Simulation summary

Ca5In2As6 in #55 by r2SCAN -> unit cell volume (Z = 2) 659.9 Å³
Mg3Cu2In2 in #166 by MACE-MPA-0 (machine-learned potential) -> unit cell volume (hexagonal axes, 21 atoms) 412.3 Å³
Mn3Pt5 in #123 by PET-OMat-S (machine-learned potential) (remark: not the ground state) -> unit cell volume 120.3 Å³, number of formula units Z 1, volume per atom 15.04 Å³
PtS in P42/mmc by PBEsol -> unit cell volume (4 atoms) 73.03 Å³
damiaoite (PtIn2) by MS2 -> unit cell volume 257.6 Å³, number of atoms in the cell 12, volume per atom 21.47 Å³
Al2Te3 (aluminum telluride) in #166 by rVV10 -> unit cell volume (hexagonal axes, 15 atoms) 423.1 Å³, volume per atom 28.21 Å³
ordered Ga0.8Al0.2As in #119 by GFN1-xTB (tight binding) -> unit cell volume 471.2 Å³, number of atoms in the cell 20, volume per atom 23.56 Å³
Y4CBi2 in Fmmm by MACE-MPA-0 (machine-learned potential) -> unit cell volume 749.4 Å³, number of formula units Z 4
Mo2AsP in P-6m2 by PET-OMAD-S (machine-learned potential) -> unit cell volume (4 atoms) 59.48 Å³
C5H4N2O3S2 in #2 by SevenNet-0+D3(BJ) (machine-learned potential) -> unit cell volume 348.3 Å³, number of formula units Z 2
Ge4Sn2SiC in #6 by r2SCAN -> unit cell volume 176.0 Å³, number of formula units Z 1, volume per atom 22.00 Å³
NbPtTl in F-43m by PBEsol -> unit cell volume 243.7 Å³, number of formula units Z 4